DFT results

GeHfO4 in I4_1/a
functional: HSE06 (on a learned potential's structures, which DFT didn't relax again where its forces were small, with any size correction from that potential's own relaxations, and in HSE06's lattice)
HSE06 migration barrier of interstitial Cu along the lowest-energy path: 0.843 eV